Computed values

1. GaAl3As2PSb (Pm): HSE06 shortest distance from As to its first shell of neighbours 2.452 Å, longest distance from As to its first shell of neighbours 2.517 Å